Within r2SCAN, ferroelectric Sn2P2S6 is found to have a total magnetic moment of 0.00 μB per formula unit.
Cr2(OH)3Cl3 in Fdd2 was studied in r²SCAN+U (remark: the magnetic order is undecided), where its total magnetic moment equals 6.00 μB per formula unit.
Within LDA, Cs2DyCuCl6 in Fm-3m (remark: another spin order may be lower) is found to have a total magnetic moment of 5.0 μB per formula unit.
MnCrO4 in Cmcm was studied in r2SCAN, where its total magnetic moment equals 0.00 μB per formula unit.
Within WC, α′-CoFe is found to have a total magnetic moment of 4.53 μB per formula unit.
Cu2NiSiS4 in I-42m was studied in HSE06 (remark: not the ground state), where its total magnetic moment equals 1.99 μB per formula unit.
FePtPd2 in F-43m was studied in r2SCAN (remark: another spin order may be lower), where its total magnetic moment equals 4.16 μB per formula unit.
K2Sr2ThO5 in C2/m was studied in r2SCAN, where its total magnetic moment equals 0.00 μB per formula unit.
Within r²SCAN+rVV10, NbCo5 in Cmmm is found to have a total magnetic moment of 6.45 μB per formula unit.
Li3GeS2Cl in P21/m was studied in r2SCAN, where its total magnetic moment equals 0.00 μB per formula unit.
Within r2SCAN, Ta6NbBi in Pm-3 is found to have a total magnetic moment of 0.00 μB per formula unit.
Within r²SCAN+rVV10, FeTaO4 in P21/c is found to have a total magnetic moment of 0.00 μB per formula unit.
NdBeSiBN4 in P31c was studied in r2SCAN (remark: 4f moments left out), where its total magnetic moment equals 0.00 μB per formula unit.
Within r2SCAN, CrCdInF6 in P312 (remark: another spin order may be lower) is found to have a total magnetic moment of 3.00 μB per formula unit.
Rb2Fe3U2O10 in P1 was studied in PBEsol (remark: the magnetic order is undecided), where its total magnetic moment equals 3.92 μB per formula unit.
Sc2MnRu2Sn in C2/m was studied in r²SCAN+rVV10 (remark: another spin order may be lower), where its total magnetic moment equals 2.97 μB per formula unit.